Calculated properties

With r²SCAN, we obtain for Ba2Ni2Cu (P-3m1, no. 164) a cell volume V of 141.9 Å³ and a number of formula units Z of 1. Calculations on NaAlSe2 (R-3m, no. 166) with BEEF-vdW yield a unit cell volume (hexagonal axes) of 259.6 Å³, a number of formula units Z of 3 and a volume per atom of 21.63 Å³. Calculations on spinel LiTi2O4 (Fd-3m, no. 227) with r2SCAN+U yield a unit cell volume (56 atoms) of 600.9 Å³. With GGA-PBEsol, we obtain for Rh4InSn6 (I-42m, no. 121) a volume of the conventional unit cell (Z = 2) of 456.1 Å³ and a volume per atom of 20.73 Å³. With PBE+D3(BJ), we obtain for LiCH3O3 (Pna21, no. 33) a cell volume V (Z = 4) of 306.1 Å³ and a volume per atom of 9.566 Å³. With GGA-PBEsol, we obtain for In3GaAl3P7 (R3m, no. 160) a unit cell volume (hexagonal axes, 42 atoms) of 942.6 Å³ and a volume per atom of 22.44 Å³. Calculations on RuSe2 (Pa-3, no. 205) with GGA-PBEsol yield a volume of the conventional unit cell of 207.1 Å³ and a number of formula units Z of 4. Calculations on InGa3Al2P4As2 (Cm, no. 8) with SevenNet-l3i5+D3(BJ) (machine-learned potential) yield a unit-cell volume of 522.0 Å³ and a number of formula units Z of 2. With GGA-PBE, we obtain for Rh2VSn (Fm-3m, no. 225) a cell volume V of 250.9 Å³, a number of formula units Z of 4 and a volume per atom of 15.68 Å³. Calculations on RuB2-type OsB2 with revPBE yield a unit-cell volume of 55.98 Å³, a number of atoms in the cell of 6 and a volume per atom of 9.330 Å³. Calculations on Zr3TaSi4 (Pm, no. 6) with r2SCAN+SOC yield a volume of the unit cell (8 atoms) of 135.4 Å³ and a volume per atom of 16.93 Å³. With r²SCAN, we obtain for RuCu5 (C2/m) a cell volume of 142.8 Å³ and a number of formula units Z of 2. Calculations on AgPtGa8 (C222) with PET-OMat-S (machine-learned potential) yield a cell volume (20 atoms) of 378.2 Å³. With r2SCAN+rVV10, we obtain for In2SiSe (I-42d, no. 122) a volume of the unit cell of 457.1 Å³ and a number of formula units Z of 4. Calculations on K2AuOI (Imma, no. 74) with GGA-PBE yield a unit-cell volume (Z = 4) of 557.6 Å³. With r2SCAN+rVV10, we obtain for AgC5O3NH4S (C2) a conventional cell volume (60 atoms) of 626.4 Å³.